Computed values

BeCdO2 (I-42d) / PBEsol+U / volume of the conventional unit cell (Z = 4) 166.1 Å³
Ba1 Pb1 Se2 (P63/mmc) / HSE12+SOC / cell volume V 260.9 Å³ / number of formula units Z 2
F6 Pb1 Pt1 (R-3m) / SevenNet-0 (machine-learned potential) / unit cell volume (hexagonal axes) 342.3 Å³ / number of formula units Z 3 / volume per atom 14.26 Å³
C1 Ge1 Si2 (R3m) / GFN1-xTB (tight binding) / volume of the unit cell (hexagonal axes, 12 atoms) 199.1 Å³
Mn3 Os1 (Immm) / r2SCAN meta-GGA / volume of the conventional unit cell 221.0 Å³ / number of formula units Z 4
B2 Cr3 V1 (Fmm2) / HSE06 hybrid DFT / volume of the conventional unit cell (Z = 4) 224.4 Å³
cupric oxide (CuO) (P3221) / r²SCAN+D3(BJ) / cell volume V 55.04 Å³ / number of atoms in the cell 6
beta-gallium(III) selenide (Cc) / optB88-vdW / unit cell volume 507.1 Å³ / number of atoms in the cell 20
columbite-(Mn) (manganese niobate) / r2SCAN meta-GGA / unit cell volume (36 atoms) 420.8 Å³ / volume per atom 11.69 Å³
Al2 Cu1 Ru1 (P4/mmm) / PET-OMat-S (machine-learned potential) / conventional cell volume 53.68 Å³ / number of atoms in the cell 4 / volume per atom 13.42 Å³
Ca1 N2 Ti1 (Pmc21) / DFT (PBEsol) / unit cell volume (8 atoms) 114.8 Å³
Ag2In2Sb (Cm) / DFT (PBEsol) / unit cell volume 218.4 Å³ / number of formula units Z 2